1. tetragonal Pb4PtTi3O12 (space group #107), Tl replacing Pb (Tl_{Pb}): DFT-r2SCAN Huang-Rhys factor of the defect 21.5